K2NaNi3H9 (R-3m)
functional: r²SCAN
unit cell volume (hexagonal axes): 464.4 Å³
number of formula units Z: 3

PbSc2Te4 (P2/m)
functional: r²SCAN
unit cell volume: 230.4 Å³
number of formula units Z: 1

Mg3Hf2NbN6 (C2/m)
functional: r²SCAN
unit cell volume: 262.3 Å³
number of formula units Z: 2

ScPdSn (F-43m)
functional: DFT-LDA
unit cell volume (12 atoms): 245.3 Å³